Simulation summary

crystal, space group, method, volume of the unit cell [Å³], number of atoms in the cell
In2GeO2, P21, r2SCAN, 206.7, 10